Simulation summary

Task: estimate the HSE06 hybrid DFT result for PbCu(HF2)F4 in P-1.
Answer: computed least direct gap 2.39 eV, computed band gap with spin-orbit coupling 2.36 eV and computed least direct gap with spin-orbit coupling 2.36 eV